Q: What does r²SCAN + SOC give for orthorhombic ScCuCaTe2Se [No. 63] (remark: The undoped crystal's own electrons and holes change the coefficient by 10 μV/K or more up to 10¹⁸ per cm³ at 600 K and up to 10¹⁹ at 900 K, and the second set's often at heavier doping and lower temperature too. Those values hang on the gap, and on giving electrons and holes the same relaxation time. r2SCAN usually makes a gap too narrow. HSE06 gives these bands a gap of 0.84 eV)?
A: The undoped Seebeck coefficient with scattering by density of states (300 K) is 422 μV/K, the undoped Seebeck coefficient with scattering by density of states (600 K) is 168 μV/K and the undoped Seebeck coefficient with scattering by density of states (900 K) is 96 μV/K.

Q: What does HSE06 + SOC give for monoclinic Y4C7 [No. 14]?
A: The undoped Seebeck coefficient with scattering by density of states (600 K) is 579 μV/K and the undoped Seebeck coefficient with scattering by density of states (900 K) is 286 μV/K.

Task: estimate the HSE06 + SOC result for rhombohedral InS [No. 160].
Answer: undoped Seebeck coefficient with scattering by density of states (900 K) -884 μV/K

Q: What does r²SCAN + SOC give for orthorhombic Bi2CaBa2 [No. 36] (remark: The undoped crystal's own electrons and holes change the coefficient by 10 μV/K or more up to 10¹⁸ per cm³ at 900 K, and the second set's often at heavier doping and lower temperature too. Those values hang on the gap, and on giving electrons and holes the same relaxation time. r2SCAN usually makes a gap too narrow)?
A: The undoped Seebeck coefficient with scattering by density of states (600 K) is -608 μV/K and the undoped Seebeck coefficient with scattering by density of states (900 K) is -430 μV/K.

Task: estimate the HSE06 + SOC result for monoclinic YSe2 [No. 14].
Answer: undoped Seebeck coefficient with scattering by density of states (300 K) -541 μV/K, undoped Seebeck coefficient with scattering by density of states (600 K) -230 μV/K and undoped Seebeck coefficient with scattering by density of states (900 K) -130 μV/K

Q: What does HSE06 + SOC give for tetragonal Sr2Ba2P2O [No. 139]?
A: The undoped Seebeck coefficient with scattering by density of states (600 K) is -638 μV/K and the undoped Seebeck coefficient with scattering by density of states (900 K) is -546 μV/K.

Q: What does r²SCAN + SOC give for Pb2Ti3O8 [C2/m]?
A: The undoped Seebeck coefficient with scattering by density of states (900 K) is 952 μV/K.

Task: estimate the r²SCAN + SOC result for monoclinic InAgF4 [No. 14] (remark: The undoped crystal's own electrons and holes change the coefficient by 10 μV/K or more up to 10¹⁸ per cm³ at 900 K, and the second set's often at heavier doping and lower temperature too. Those values hang on the gap, and on giving electrons and holes the same relaxation time. r2SCAN usually makes a gap too narrow. HSE06 gives these bands a gap of 2.61 eV; The holes are so heavy that they may hop rather than move in bands, which the calculation assumes).
Answer: undoped Seebeck coefficient with scattering by density of states (900 K) -644 μV/K

Q: What does HSE06 + SOC give for monoclinic AlGa2Te3 [No. 12]?
A: The undoped Seebeck coefficient with scattering by density of states (900 K) is 224 μV/K.

Q: What does r²SCAN + SOC give for tetragonal GaRh2Ta2Sb [No. 122] (remark: The undoped crystal's own electrons and holes change the coefficient by 10 μV/K or more up to 10¹⁹ per cm³ at 900 K, and the second set's often at heavier doping and lower temperature too. Those values, of which some even have their sign reversed, hang on the gap, and on giving electrons and holes the same relaxation time. HSE06 gives these bands a gap of 1.27 eV)?
A: The undoped Seebeck coefficient with scattering by density of states (600 K) is -647 μV/K and the undoped Seebeck coefficient with scattering by density of states (900 K) is -477 μV/K.

Task: estimate the r²SCAN + SOC result for half-Heusler PtTiGe [No. 216] (remark: The undoped crystal's own electrons and holes change the coefficient by 10 μV/K or more up to 10¹⁹ per cm³ at 900 K, and the second set's often at heavier doping and lower temperature too. Those values hang on the gap, and on giving electrons and holes the same relaxation time).
Answer: undoped Seebeck coefficient with scattering by density of states (600 K) -368 μV/K and undoped Seebeck coefficient with scattering by density of states (900 K) -118 μV/K

Task: estimate the r²SCAN + SOC result for tetragonal Cd2TeSe [No. 115] (remark: The undoped crystal's own electrons and holes change the coefficient by 10 μV/K or more up to 10¹⁸ per cm³ at 900 K, and the second set's often at heavier doping and lower temperature too. Those values hang on the gap, and on giving electrons and holes the same relaxation time. r2SCAN usually makes a gap too narrow. HSE06 gives these bands a gap of 1.11 eV).
Answer: undoped Seebeck coefficient with scattering by density of states (600 K) -639 μV/K and undoped Seebeck coefficient with scattering by density of states (900 K) -422 μV/K

Q: What does HSE06 + SOC give for tetragonal HfBa2Te2S2 [No. 139]?
A: The undoped Seebeck coefficient with scattering by density of states (300 K) is 352 μV/K, the undoped Seebeck coefficient with scattering by density of states (600 K) is -43 μV/K and the undoped Seebeck coefficient with scattering by density of states (900 K) is -152 μV/K.

Q: What does HSE06 + SOC give for Th3P4-type Th3Sb4?
A: The undoped Seebeck coefficient with scattering by density of states (300 K) is -118 μV/K, the undoped Seebeck coefficient with scattering by density of states (600 K) is -97 μV/K and the undoped Seebeck coefficient with scattering by density of states (900 K) is -78 μV/K.

Task: estimate the HSE06 + SOC result for orthorhombic SrLiSb [No. 62].
Answer: undoped Seebeck coefficient with scattering by density of states (600 K) 495 μV/K and undoped Seebeck coefficient with scattering by density of states (900 K) 343 μV/K

Q: What does r²SCAN + SOC give for FeRuTe4 [P2/m] (remark: The undoped crystal's own electrons and holes change the coefficient by 10 μV/K or more up to 10¹⁹ per cm³ at 600 K and up to 10²⁰ at 900 K, and the second set's often at heavier doping and lower temperature too. Those values hang on the gap, and on giving electrons and holes the same relaxation time. r2SCAN usually makes a gap too narrow)?
A: The undoped Seebeck coefficient with scattering by density of states (300 K) is 610 μV/K, the undoped Seebeck coefficient with scattering by density of states (600 K) is 325 μV/K and the undoped Seebeck coefficient with scattering by density of states (900 K) is 214 μV/K.